formula, symmetry, case, functional, result
Lu2Cr2C3, C2/m, "(100) surface, ending in C over Lu", r2SCAN, work function 4.71 eV
monoclinic RbNaYF₅, No. 15, -, r2SCAN, distance to the next valence band 0.00 eV
orthorhombic TaNi₂B₄, No. 71, at 4.5 GPa, PBEsol, density of states within about 0.2 eV of the Fermi level 0.386 states/eV per atom
orthorhombic NaTaO₃, No. 62, p-type carriers, r²SCAN+SOC, Seebeck coefficient at 900 K (doping 1e+18 per cm³) 911 μV/K; Seebeck coefficient at 900 K (doping 1e+19 per cm³) 713 μV/K; Seebeck coefficient at 900 K (doping 1e+20 per cm³) 514 μV/K; Seebeck coefficient at 900 K (doping 1e+21 per cm³) 315 μV/K